Calculated properties

| Compound | Space group | Case | Theory | Remark | Result |
|---|---|---|---|---|---|
| Ti3Pd5 on top of ZnTe(110) | - | - | DFT (r2SCAN) | - | interface energy 0.45 J/m² |
| R-3m KPrTe2(10-11) covered by F-43m CdSe(110) | - | - | r2SCAN+rVV10 | - | work of separation 0.35 J/m²; shortest distance across 2.83 Å; interface dipole 1.01 eV |
| orthorhombic Cs1 F6 Na1 Sn1 | Pbcn | - | DFT (r2SCAN) | - | formation energy -3.0 eV per atom |
| monoclinic Ag1 Cl5 Fe1 Tl1 | C2/c | - | hybrid DFT (HSE06) | - | theoretical band gap 1.9 eV |
| tetragonal Co2 In1 Zr2 | P4/mbm | - | DFT (r2SCAN) | - | plasma frequency 2.62 eV; rms Fermi velocity 2.39 ×10⁵ m/s; resistivity times mean free path 20.5 ×10⁻¹⁶ Ω m²; lowest plasma frequency 2.15 eV; highest plasma frequency 3.37 eV; resistivity times mean free path along best axis 14.4 ×10⁻¹⁶ Ω m² |
| Ni3Pt12Cu | P4/mmm | - | DFT (r2SCAN) | - | volume 14 Å³ per atom |
| monoclinic Ba1 Hf2 O5 | C2/m | Ba vacancy defect (Vac_Ba), site at 0 0 0, multiplicity 2, Wyckoff letter a | r2SCAN with HSE06 band edges | - | transition level above valence band (-1/-2) 1.22 eV; transition level below conduction band (-1/-2) 3.89 eV |
| BaNi3P2 | C2/m | (100) surface, 6.6 Å film | hybrid DFT (HSE06) | - | work function 2.3 eV |
| Mn3FeAs2 | Ibam | - | DFT (r2SCAN) | - | states at the Fermi level per eV per atom of its element (Mn 3d) 0.30; states at the Fermi level per eV per atom of its element (Fe 3d) 0.52; states at the Fermi level per eV per atom of its element (As 4s) 0.004; states at the Fermi level per eV per atom of its element (As 4p) 0.13 |
| Ba2S3 | I41md | - | r2SCAN+rVV10 and r2SCAN | - | strongest Raman line 478 cm-1; strongest Raman line percent of area 27; strongest Raman line efficiency 160 ×10⁻⁹ per cm per sr; total Raman efficiency 610 ×10⁻⁹ per cm per sr; mean electronic permittivity 4.90 |
| tetragonal Be2 S16 Si7 | I-42m | temperature: 300 | Boltzmann equation in the hybrid HSE06 | - | mean lattice thermal conductivity at 300 K by the Boltzmann equation in HSE06 3.76 W/(m K); lattice thermal conductivity in its worst direction at 300 K by the Boltzmann equation in HSE06 2.01 W/(m K); ratio of the best direction's lattice thermal conductivity to the worst's at 300 K by the Boltzmann equation in HSE06 3.62; mean width of the phonons, as a share of their frequency, at 300 K by the Boltzmann equation in HSE06 1.40 %; share of the lattice thermal conductivity that is tunnelling between modes at 300 K by the Boltzmann equation in HSE06 10.24 % |
| rhombohedral Mn1 Na4 Pu3 Se8 | R-3m | - | r2SCAN+rVV10 | - | band centre from the Fermi level (filled shells, Se 4p) -2.57 eV |
| Zr2TiN3 | Immm | - | RPBE | - | adsorption energy of H by RPBE 0.037 eV |
| orthorhombic Ge3 Se1 Te2 | Immm | - | DFT (LDA) | doubtful: it includes the strain energy of another functional's geometry | formation energy -0.1 eV per atom |
| rhombohedral H1 Mg2 P1 | R-3m | - | DFT (PBEsol) | - | lowest optical phonon at the zone centre (negative if imaginary) -266.9 cm⁻¹ |
| L12 FePt3 | Pm-3m | - | DFT (r2SCAN) | - | theoretical band gap 0.0 eV |
| a-Ta0.7Zr0.3O2.35/GaN heterojunction | - | - | r2SCAN with hybrid band edges | a learned potential made the glass | hole barrier 1.093 eV |
| Y2NiSnSe6 | P21/c | - | r2SCAN+rVV10 | - | formation energy -1.2 eV per atom |
| orthorhombic silicon(IV) selenide | Ibam | Si 2p, reference: silicon, in space group 227 | DFT (r2SCAN) | - | binding energy from the valence band top 100.54 eV; binding energy shift 1.75 eV; initial state part of the shift 1.17 eV; screening part of the shift 0.58 eV |
| orthorhombic iron diboride (FeB2) | Pnma | - | DFT (r2SCAN) | - | highest mode slope 3.1 cm-1/GPa; highest mode Gruneisen parameter 1.08; least Gruneisen parameter of modes from 50 cm-1 0.73; bulk modulus 325 GPa |
| trigonal Cr2 P1 Se6 | P-31m | - | r2SCAN+rVV10 | - | states at the Fermi level per eV per atom of its element (Cr 3d) 0.32; states at the Fermi level per eV per atom of its element (P 3p) 0.074; states at the Fermi level per eV per atom of its element (Se 4p) 0.49 |
| tetragonal Ga1 La2 P3 Rh4 | P-4m2 | - | DFT (r2SCAN) | - | plasma frequency 3.33 eV; rms Fermi velocity 3.29 ×10⁵ m/s; resistivity times mean free path 16.1 ×10⁻¹⁶ Ω m²; lowest plasma frequency 1.87 eV; highest plasma frequency 3.85 eV; resistivity times mean free path along best axis 12.1 ×10⁻¹⁶ Ω m² |
| 3R-molybdenum(IV) telluride | R3m | Te 3d, reference: NiTe2, in space group 164 | DFT (r2SCAN) | - | binding energy from the valence band top 572.46 eV; binding energy shift -0.16 eV; initial state part of the shift -0.80 eV; screening part of the shift 0.64 eV |
| monoclinic Ac1 Ce1 Li2 Se4 | P2/m | - | r2SCAN+rVV10 shifted to the HSE06 gap | - | refractive index at long wavelengths 2.27; electronic permittivity 5.16; refractive index at 589 nm 2.36; birefringence at long wavelengths 0.075; birefringence at 589 nm 0.086; onset of direct absorption at 1 per μm 2.74 eV |
| orthorhombic Cs1 H1 O1 | Pnma | (110) surface plane, 9.2 Å slab | DFT (PBEsol) | - | surface electron affinity 0.8 eV |
| hexagonal Ni3 Sc7 | P63mc | - | DFT (r2SCAN) | - | site moments (Ni) 0.04 μB |
| orthorhombic As1 N1 Sr4 Te1 | Cmcm | - | r2SCAN+rVV10 | - | gap slope with pressure -68.8 meV/GPa; theoretical gap slope with log volume 3.19 eV; theoretical least direct gap slope with log volume 3.05 eV; hydrostatic bulk modulus 46.4 GPa |
| rhombohedral Cd1 I1 Li1 Te1 | R3m | - | DFT (PBEsol) | - | lowest optical phonon at the zone centre (negative if imaginary) 28.61 cm⁻¹; mean lattice thermal conductivity at 300 K 2.640 W/(m K); lattice thermal conductivity across the c axis at 300 K 3.048 W/(m K); lattice thermal conductivity along the c axis at 300 K 1.823 W/(m K); mean lattice thermal conductivity at 300 K with a single isotope of each element 2.654 W/(m K) |
| tetragonal Co1 Ge3 La1 | I4mm | - | DFT (r2SCAN) | - | mean Bader charge (La) 1.51 e; mean Bader charge (Co) -0.43 e; mean Bader charge (Ge) -0.36 e |
| monoclinic Cs1 Hf1 O3 Rb1 | C2/c | - | r2SCAN+SOC | - | valence spin splitting 0.00 meV; valence spin splitting coefficient α 0.00 eV Å; conduction spin splitting 0.00 meV; conduction spin splitting coefficient α 0.00 eV Å |
| rhombohedral O3 Rh1 Sc1 | R3c | - | a fit to the RPA's screening (on r2SCAN's bands) | - | inverse range of the screening 1.45 Å⁻¹ |
| Fm-3m Th(100) on Immm LiC(011) | - | - | r2SCAN+rVV10 | this method failed a lab check: work of separation | work of separation 1.27 J/m² |